{"compound": "monoclinic NpSc2Rb2Te6", "space_group": "C2/m", "method": "HSE", "theoretical bandgap [eV]": 1.4}
{"compound": "orthorhombic PtPd2Se4", "space_group": "Imma", "method": "HSE", "theoretical bandgap [eV]": 0.0}
{"compound": "tetragonal AgCuHf", "space_group": "I4mm", "method": "LAK", "theoretical bandgap [eV]": 0.0}
{"compound": "tetragonal GaAg3Ca", "space_group": "I4mm", "system": "on the lattice of SrAg3Ga", "method": "HSE", "theoretical bandgap [eV]": 0.0}
{"compound": "tetragonal InZrSc2", "space_group": "I4/mmm", "method": "GGA-PBEsol", "theoretical bandgap [eV]": 0.0}
{"compound": "monoclinic CrKO3Cl", "space_group": "P21/c", "method": "HSE", "theoretical bandgap [eV]": 4.3}
{"compound": "FeMoO4Cl", "space_group": "P4/nmm", "method": "r²SCAN+U", "theoretical bandgap [eV]": 2.6}
{"compound": "trigonal Sn2Ir2Ag", "space_group": "P-3m1", "method": "r²SCAN", "theoretical bandgap [eV]": 0.0}